Simulation summary

| crystal | symmetry | functional | DOS at EF [per eV per atom] |
|---|---|---|---|
| orthorhombic BaSrPdSi3 | Fmmm | r²SCAN | 0.51 |
| rhombohedral Sc4Ir2Ga | R-3m | r²SCAN | 0.50 |
| monoclinic Mg2PdGa2 | C2/m | r²SCAN | 0.31 |
| hexagonal TiMnB4 | P6/mmm | r²SCAN | 0.13 |